[r²SCAN] Cs₃SrBiZrTe₃ in P2₁: net magnetic moment = 0.00 μB per formula unit